Calculated properties

formula	symmetry	theory	remark	result
IrNi3Cu2	#164	r²SCAN	doubtful; another spin order may be lower	magnetic moment 2.81 μB/formula unit
SrBePH	#129	r²SCAN	-	magnetic moment 0.00 μB per formula unit
KCo2As2	#139	r2SCAN+rVV10	-	total spin moment per formula unit 0.00 μB
NaLaNb4O12	#6	r²SCAN	-	net magnetisation 0.00 μB per formula unit
Cs2CuO3	#15	r2SCAN+rVV10	-	M_tot per f.u. 3.0 Bohr magnetons
Co2Al3	R-3m	LDA	another spin order may be lower	magnetic moment 1.27 μB/formula unit
Ti4WAl3	P4/mmm	r²SCAN	-	magnetic moment 0.55 μB per formula unit
ScCoH4	Cmcm	r²SCAN	-	magnetic moment 0.00 μB/formula unit
CrTa2VO8	#65	PBE+U	-	net moment per formula unit 0.00 μB
SrGePN3	#4	r2SCAN+rVV10	-	total spin moment 0.00 μB/formula unit
Cd5TeSe4	#82	r2SCAN+rVV10	-	magnetic moment 0.00 μB/formula unit
LaBiSe	#129	r²SCAN	-	total magnetic moment 0.00 μB per formula unit
ScHf2Zn9	#166	r²SCAN	-	total magnetic moment 1.78 μB per formula unit
Fe6CoNiB8	#6	r2SCAN+rVV10	another spin order may be lower	magnetic moment 8.72 μB/formula unit
orthorhombic NaTaO3	#62	r²SCAN	-	net magnetisation 0.00 μB per formula unit
Sr3In2Ge	#63	r²SCAN	-	magnetic moment 0.00 μB per formula unit
Ti3MoCo2	P-3m1	BEEF-vdW	-	net magnetisation 0.29 μB per formula unit
La6Sn3O2	#12	r²SCAN	-	magnetic moment per formula unit 1.39 μB
HfWSiO7	P63mc	GGA-PBE	-	net magnetisation 0.00 μB per formula unit
Ra8HfTi7O24	#107	r²SCAN	-	total magnetic moment per formula unit 0.00 μB
CaZrCoSi	#129	GGA-PBE	-	total magnetic moment 0.51 μB/formula unit
SrLu2S4	Pnma	r2SCAN+rVV10	-	total magnetic moment per formula unit 0.00 μB
K2NaInH6	#225	r2SCANh	-	magnetic moment per formula unit 0.00 μB
SmScP2	#166	r²SCAN	4f moments left out	net moment 0.00 μB/formula unit
BaMgO2	#62	r²SCAN	-	total magnetic moment 0.00 μB/formula unit
TlIn6Al8IrO24	#10	r2SCANh	-	magnetic moment 0.00 μB per formula unit
ScRh2Pb	Fm-3m	GGA-PBEsol	-	magnetic moment per formula unit 0.00 μB
filled skutterudite CeRu4P12	-	LDA	-	total spin moment per formula unit 0.00 μB
NiO	Fm-3m	LDA	not the ground state; doubtful: the cell isn't fully relaxed	total spin moment 0.84 μB per formula unit
Cr8Se13	#143	r²SCAN	-	M_tot per f.u. 10.28 Bohr magnetons
La3YIr2	#166	r²SCAN	the magnetic order is undecided	magnetic moment 0.63 μB per formula unit
LaCo9Ge4	#140	GGA-PBE	-	magnetic moment per formula unit 6.94 μB